DFT results

According to r2SCAN, L12-ordered CoPt3 has a colour parameter L* of 86, a CIE 1976 a* coordinate of -1, a CIE b* of 0.00 and a CIELAB chroma C* of 1.
According to r2SCAN, La1 Ru1 (P63/mmc) has a colour parameter L* of 82, a CIE 1976 a* coordinate of -5, a CIE b* of 4 and a CIELAB chroma C* of 6.
At the r2SCAN level, As4 Ni3 Sc1 Sr2 (P-4m2) shows a colour parameter L* of 66, a CIE 1976 a* coordinate of 3, a CIE b* of 0.00 and a CIELAB chroma C* of 3.
According to r2SCAN, Ga1 Ni1 Rh2 Sc4 (R-3m) has a colour parameter L* of 64, a CIE 1976 a* coordinate of 7, a CIE b* of 0.00 and a CIELAB chroma C* of 7.
At the r2SCAN+rVV10 level, Sr2C2I (P-1) shows a colour parameter L* of 43, a CIE 1976 a* coordinate of 15, a CIE b* of 12 and a CIELAB chroma C* of 19.
According to r2SCAN, Bi2 P1 Ti4 (I4/mcm) has a colour parameter L* of 76, a CIE 1976 a* coordinate of 2, a CIE b* of 6 and a CIELAB chroma C* of 7.
According to r2SCAN, Pd2 Sn3 Y3 (P-62m) has a colour parameter L* of 76, a CIE 1976 a* coordinate of 5, a CIE b* of 1 and a CIELAB chroma C* of 6.
At the r2SCAN level, platinum monogermanide (C2/m) shows a colour parameter L* of 77, a CIE 1976 a* coordinate of -2, a CIE b* of -1 and a CIELAB chroma C* of 2.
According to r2SCAN, Sr3Pt2Ga4 (C2/m) has a colour parameter L* of 81, a CIE 1976 a* coordinate of 1, a CIE b* of 7 and a CIELAB chroma C* of 8.
At the r2SCAN level, Ag2 In1 Zr1 (Fm-3m) shows a colour parameter L* of 72, a CIE 1976 a* coordinate of -4, a CIE b* of 0.00 and a CIELAB chroma C* of 4.
According to r2SCAN, Cr1 Cu1 Ni4 (P4/mmm) has a colour parameter L* of 83, a CIE 1976 a* coordinate of 2, a CIE b* of 0.00 and a CIELAB chroma C* of 2.
At the r2SCAN level, ordered RhGa0.8Al0.2 (P4/mmm) shows a colour parameter L* of 73, a CIE 1976 a* coordinate of -2, a CIE b* of -2 and a CIELAB chroma C* of 3.
According to r2SCAN, Be3 Co1 Ni2 (Cmmm) has a colour parameter L* of 80, a CIE 1976 a* coordinate of 0.00, a CIE b* of 1 and a CIELAB chroma C* of 1.
At the r2SCAN level, Co1 Sc5 Zn4 (P4/mmm) shows a colour parameter L* of 73, a CIE 1976 a* coordinate of 1, a CIE b* of -1 and a CIELAB chroma C* of 1.
At the r2SCAN level, As1 O4 Rh1 (Cmmm) shows a colour parameter L* of 57, a CIE 1976 a* coordinate of -4, a CIE b* of 1 and a CIELAB chroma C* of 4.
At the r2SCAN+rVV10 level, Ag1 In4 Mg1 Se8 (R3m) shows a colour parameter L* of 55, a CIE 1976 a* coordinate of -1, a CIE b* of -3 and a CIELAB chroma C* of 3.